DFT results

Formula; Symmetry; Method; Remark; Result
CoNiAl2; P4/mmm; PW91; -; total magnetic moment 0.51 μB per formula unit
monoclinic O7 Tl2 W2; #14; r²SCAN; -; magnetic moment per formula unit 0.00 μB
tetragonal P2 Ru2 Y1; #139; r²SCAN; -; net magnetic moment 0.00 μB per formula unit
rhombohedral Se3 Te1 Zn4; #160; r²SCAN; -; magnetic moment 0.00 μB per formula unit
cubic Be3 Ga4 Ir4 Nb4; #215; r²SCAN; -; magnetic moment 0.00 μB per formula unit
orthorhombic Ge2 Li1 Sb1 Te4; #65; r2SCAN+rVV10; -; magnetic moment 0.00 μB per formula unit
orthorhombic Eu1 Hf1 S24 Sc22 Te12; #25; r2SCANh; the magnetic order is undecided; total magnetic moment 7.00 μB per formula unit
rhombohedral Al1 Fe8 Zr3; #160; r²SCAN; -; total magnetic moment 14.93 μB per formula unit
tetragonal Au1 Hf2 Mn1; #123; r²SCAN; -; total magnetic moment 0.00 μB per formula unit
orthorhombic Ba1 Hg1 Se2; #36; r2SCAN+rVV10; -; total magnetic moment 0.00 μB per formula unit
tetragonal Al1 Co1 Ru1 Sn1; #99; optB88-vdW; -; total magnetization 0.34 μB per formula unit
rock-salt LiCl; #225; r²SCAN; -; net moment per formula unit 0.00 μB
LaP3O9; C2/m; r²SCAN; -; magnetic moment per formula unit 0.00 μB
hexagonal Pb3 Sc5; #193; revPBE+D3; -; total spin moment 0.00 μB/formula unit
rhombohedral Mg1 N2 Ti1; #166; HSE; -; total magnetic moment 0.00 μB/formula unit
Zn4Si2O7(OH)2; Cm; r²SCAN; -; net moment m per formula unit 0.00 μB